DFT results

We ran r2SCAN+rVV10 on a-C93H7 (2.508 g/cc) (remark: a learned potential made the glass) and found that its specific heat capacity in the harmonic approximation at 100 K is 0.104 J g⁻¹ K⁻¹, its specific heat capacity in the harmonic approximation at 150 K is 0.244 J g⁻¹ K⁻¹, its specific heat capacity in the harmonic approximation at 200 K is 0.411 J g⁻¹ K⁻¹, its specific heat capacity in the harmonic approximation at 250 K is 0.586 J g⁻¹ K⁻¹, its specific heat capacity in the harmonic approximation at 300 K is 0.757 J g⁻¹ K⁻¹ and its specific heat capacity in the harmonic approximation at 400 K is 1.06 J g⁻¹ K⁻¹.
We ran r2SCAN with HSE06 band edges on W on Si's site in 3C-SiC (space group F-43m) and found that its PL FWHM (300 K, hole capture, initial charge +1) is 0.38 eV.
When Ac2Ni2Br (space group R-3m) is calculated with r2SCAN+rVV10, the resistivity × MFP, worst axis is 73.7 ×10⁻¹⁶ Ω m².
When the (411) surface of V (space group Im-3m) is calculated with r²SCAN, the surface energy is 2.84 J/m². When V (bcc, Im-3m) is measured, the mean surface energy is 2.5 J/m².
When Ag2SiP2 (space group I-42d) is calculated with r²SCAN, the specific heat at constant volume at 298 K is 0.360 J g⁻¹ K⁻¹.
When HfAl12 (space group Fm-3m) is calculated with HSE06 (remark: doubtful: it includes the strain energy of another functional's geometry), the enthalpy of formation is 0.62 eV/atom.
When YZr2Ru3 (space group P4/mmm) is calculated with r²SCAN, the elastic modulus c11 is 319 GPa, the elastic modulus c12 is 91.8 GPa, the elastic modulus c13 is 88.8 GPa, the elastic modulus c33 is 301 GPa, the elastic modulus c44 is 59.0 GPa and the elastic modulus c66 is 60.0 GPa.
We ran r²SCAN on PbHfSe3 (space group Pm-3m) (remark: doubtful) and found that its mh* (harmonic average over directions) is 0.621 m0.
We ran r2SCAN+rVV10 on CoNi3F4Br4 (space group Cm) (remark: not the ground state; doubtful) and found that its electron effective mass m* is 3.26 m0.
We ran r2SCAN and r2SCAN+rVV10 on InTe (space group R3m) and found that its no is 2.962 and its refractive index for polarisation parallel to the c-axis is 2.853.
When La5Se5S2 (space group C2/m) is calculated with r2SCAN+rVV10, the elastic modulus c46 is -4.2 GPa.
We ran r2SCAN+U+rVV10 on Ag2MnSnCl6 (space group R-3) and found that its magnetization M is 0.00 μB per atom.
When SrMg2ZnSi (space group I4mm) is calculated with r²SCAN, the DOS at the Fermi level is 0.30 per eV per atom.
We ran r2SCAN+U on Al2PuAmO6 (space group I-42m) and found that its Am 6d PDOS per atom integrated over occupied states is 1.1, its band center ε_6d − EF of occupied Am states is -5.11 eV, its Am 5f PDOS per atom integrated over occupied states is 6.3, its band center ε_5f − EF of occupied Am states is -1.18 eV, its O 2p PDOS per atom integrated over occupied states is 5.0 and its band center ε_2p − EF of occupied O states is -4.62 eV.
When a tellurium-on-cadmium antisite defect (Te_Cd) in ordered Mg0.2Cd0.8Te (space group R3m) (site 3a at 0 0 0.4, in the growth that favours it most) is calculated with r2SCAN+rVV10 with HSE06 band edges (remark: further charges may be stable), the formation energy at the VBM for charge state +2 is 1.02 eV, the formation energy at the VBM for charge state +1 is 1.15 eV, the formation energy at the VBM for charge state 0 is 1.59 eV, the formation energy at the VBM for charge state -1 is 2.89 eV and the formation energy at the VBM for charge state -2 is 4.07 eV.
When P21/m ZrTe3(001) on Fm-3m Rh2P(100) is calculated with r2SCAN+rVV10, the shortest nearest-neighbor distance across the interface is 2.55 Å and the contact potential difference is 0.31 eV.
When LiRaGaF6 (space group P312) is calculated with r²SCAN, the atomic volume is 15.1 Å³ per atom.
When HoN (space group Fm-3m) (at 600 K) is calculated with r²SCAN, the cubic anharmonic force as a percentage of the harmonic force at classical thermal displacements is 16, the four-phonon scattering as a percentage of all scattering of heat-carrying phonons is 21 and the percentage contribution of tunneling to thermal conductivity is 2.
We ran r²SCAN on Sc3ZrPd4 (space group R-3m) and found that its resistivity × MFP, worst axis is 11.7 ×10⁻¹⁶ Ω m².
When CdIn4P4Se (space group R3m) (at 600 K) is calculated with r2SCAN+rVV10, the grain-interior phonon thermal conductivity parallel to a at 100 nm grain size is 3.9 W/(m K), the b-axis lattice thermal conductivity of a single 100 nm grain is 3.9 W/(m K) and the single-grain lattice thermal conductivity κl (c axis, 100 nm grain) is 1.6 W/(m K).
When Al5Sb3Te3 (space group Pmm2) is calculated with Boltzmann equation in r2SCAN+rVV10, the wave-like tunneling fraction of the lattice thermal conductivity at 300 K from r2SCAN with van der Waals corrections is 0.77 %, the highest-to-lowest directional ratio of lattice thermal conductivity κl at 300 K obtained by solving the BTE with r2SCAN force constants is 2.39, the lowest principal lattice thermal conductivity at 300 K from the phonon Boltzmann equation with r2SCAN force constants is 5.26 W/(m K), the mean phonon Γ/ω (r2SCAN+vdW, 300 K) is 0.5 % and the direction-averaged lattice contribution to the thermal conductivity at 300 K from Boltzmann transport theory at the r2SCAN level is 8.17 W/(m K).
When Sc4As3S (space group Cmmm) is calculated with LDA (remark: doubtful: it includes the strain energy of another functional's geometry), the enthalpy of formation is -1.70 eV/atom.
When a (010)-oriented C18H28Cl4N4O10S2Zn surface (space group P-1) (2 H (out of 3 H) termination above H (out of 3 H) and H, from the bulk band edges) is calculated with HSE06, the surface electron affinity χ is 2.05 eV.
We ran AM05 on Cu3SbTe4 (space group I-42m) and found that its theoretical energy band gap is 0.00 eV.
We ran r²SCAN on Nb2Mo4Zn3C3 (space group C2/c) and found that its resistivity × MFP, worst axis is 32.6 ×10⁻¹⁶ Ω m².
We ran HSE06 on Sn2VF6 (space group C2/m) and found that its maximum absolute local magnetic moment on V (atomic-sphere integration) is 2.24 μB.
When a (010)-oriented rubidium ozonide surface (space group P21/c) (O termination above O and Rb2O2, from the bulk band edges) is calculated with HSE06, the surface electron affinity χ is 3.08 eV.
When Li4Ca3Cr2N6 (space group C2/m) is calculated with r²SCAN, the largest sphere-integrated spin magnetisation is 0.99 μB.
We ran r²SCAN on Ba3W2O9 (space group R-3c) (at 300 K) and found that its phonon frequency below which 50% of the heat is carried is 40 1/cm and its phonon frequency below which 90% of the heat is carried is 232 1/cm.
We ran r²SCAN on CaMnFeC2 (space group I-4m2) and found that its bulk elastic modulus is 119 GPa.
We ran SevenNet-l3i5 (machine-learned potential) on Cd2CoSn (space group P63/mmc) (remark: without LO-TO splitting) and found that its highest optical phonon frequency at Γ is 180 1/cm.
When interstitial H in In3AlP4 (space group P-43m) is calculated with DD-RSH-CAM, the (+/-) charge transition level above the VBM is 1.43 eV and the (+/-) charge transition level below the CBM is 0.65 eV.